## In2TaTi3 (P4/mmm, No. 123)
DFT-r2SCAN results
unit cell volume (6 atoms): 111.5 Å³
volume per atom: 18.59 Å³

## InNi5La (P6_3/mmc, No. 194)
DFT-PBE results
unit cell volume: 422.2 Å³
number of atoms in the cell: 28

## V7W (Im-3m)
DFT-r2SCAN results
unit cell volume (Z = 2): 218.1 Å³

## TiTaHfAl5 (P4/mmm)
DFT-PBEsol results
unit cell volume: 131.5 Å³
number of formula units Z: 1

## Hf2BiLiO6 (P4/mmm, No. 123)
DFT-PBE results
unit cell volume (10 atoms): 138.6 Å³

## InSbSe2Te (R3m)
PET-OMAD-S+D3(BJ) (machine-learned potential) results
unit cell volume (hexagonal axes): 384.2 Å³
number of formula units Z: 3

## CaSO4 (Pmn21)
PET-MAD-S 1.6+D3(BJ) (machine-learned potential) results
unit cell volume (12 atoms): 150.9 Å³

## In3Au2Sb (I-42d, No. 122)
DFT-r2SCAN results
unit cell volume (Z = 4): 608.9 Å³

## MoWS2Se2 (Pm, No. 6)
GFN1-xTB (tight binding) results
remark: doubtful: it relaxed to a cell whose proportions differ from the given one's by over 8%
unit cell volume: 215.8 Å³
number of formula units Z: 2

## BaTiTe3 (Pm)
DFT-PBE results
unit cell volume: 166.7 Å³
number of atoms in the cell: 5
volume per atom: 33.34 Å³

## ZnCr2N (P6_3/mmc, No. 194)
DFT-r2SCAN results
unit cell volume: 92.40 Å³
number of formula units Z: 2
volume per atom: 11.55 Å³

## HoCuSnCl6 (P3)
DFT-r2SCAN results
unit cell volume (9 atoms): 248.8 Å³

## In2MgSe4 (R-3m, No. 166)
r2SCAN+D3(BJ) results
unit cell volume (hexagonal axes): 569.0 Å³
number of atoms in the cell: 21

## Sr3GeN3 (R-3)
DFT-r2SCAN results
unit cell volume (hexagonal axes, Z = 6): 795.1 Å³

## Ti3Cu2O (P4132)
MACE-MPA-0 (machine-learned potential) results
unit cell volume (24 atoms): 309.8 Å³
volume per atom: 12.91 Å³

## AlGa3PSb3 (Cm, No. 8)
DFT-PBE results
unit cell volume: 441.0 Å³
number of atoms in the cell: 16

## In2AgY2 (Pmc2_1, No. 26)
DFT-r2SCAN results
unit cell volume (10 atoms): 253.0 Å³

## Co4Fe2MnHf (P4/mmm, No. 123)
DFT-r2SCAN results
unit cell volume: 100.7 Å³
number of formula units Z: 1

## Rh2Mn2SbAs3 (Pm, No. 6)
MACE-MPA-0 (machine-learned potential) results
unit cell volume: 131.5 Å³
number of formula units Z: 1
volume per atom: 16.44 Å³

## MgCu2-type V2Zr
RPBE results
unit cell volume (24 atoms): 408.4 Å³

## Ag4Ta (I4/m, No. 87)
optB86b-vdW results
unit cell volume: 170.2 Å³
number of formula units Z: 2
volume per atom: 17.02 Å³

## AgBC4P4 (P-43m)
PET-MAD-S 1.6 (machine-learned potential) results
unit cell volume: 282.3 Å³
number of formula units Z: 1

## RePbO4F (P-1, No. 2)
r2SCAN+rVV10 results
unit cell volume: 446.0 Å³
number of atoms in the cell: 28

## ThNF (R-3m, No. 166)
DFT-r2SCAN results
unit cell volume (hexagonal axes): 282.8 Å³
number of atoms in the cell: 18